PBEsol run on ZrIr2In [Fm-3m, cubic] finished: unit cell volume (Z = 4) = 270.7 Å³
r²SCAN run on Na3CuO2 [Ibam, orthorhombic] finished: unit cell volume = 322.6 Å³, number of atoms in the cell = 24, volume per atom = 13.44 Å³
r²SCAN run on GaInBN3 [P3m1] finished: unit cell volume = 65.48 Å³, number of atoms in the cell = 6, volume per atom = 10.91 Å³
HSE06 run on Cs2Cu2CrTe4 [C2/m] finished: unit cell volume = 550.9 Å³, number of formula units Z = 2
HSE06+D3 run on Ga4GeSb2Te [I-42m] finished: unit cell volume (16 atoms) = 425.9 Å³, volume per atom = 26.62 Å³
r2SCAN+rVV10 run on NaOH·4H2O [C2, monoclinic] finished: unit cell volume (Z = 4) = 509.4 Å³
PBE+U run on Ba2NiOF5 [C2/c] finished: unit cell volume (Z = 4) = 561.2 Å³, volume per atom = 15.59 Å³
PET-OMAD-S (machine-learned potential) run on In5P2As2Sb [R3m, rhombohedral] finished: unit cell volume (hexagonal axes) = 847.2 Å³, number of atoms in the cell = 30, volume per atom = 28.24 Å³
WC run on Ag2CuAl [P4/mmm, tetragonal] finished: unit cell volume (Z = 1) = 59.66 Å³
PBEsol run on Co2Be2Si [I4/mmm, tetragonal] finished: unit cell volume (Z = 2) = 90.60 Å³
r²SCAN run on Ba2NiH6 [Cmce, orthorhombic] finished: unit cell volume (36 atoms) = 492.8 Å³
r²SCAN run on PtAuO4 [R-3m, rhombohedral] finished: unit cell volume (hexagonal axes, 54 atoms) = 695.0 Å³
PBE run on GdTaO4 [P2/c] finished: unit cell volume (12 atoms) = 155.3 Å³
PBEsol run on ZrNbCB [P4/mmm, tetragonal] finished: unit cell volume = 49.35 Å³, number of formula units Z = 1, volume per atom = 12.34 Å³
HSE06 run on LiNbO3-type ZnSnO3 finished: unit cell volume (hexagonal axes, 30 atoms) = 338.2 Å³
r²SCAN run on Ba2Au6AlGe [Immm, orthorhombic] finished: unit cell volume (Z = 2) = 503.2 Å³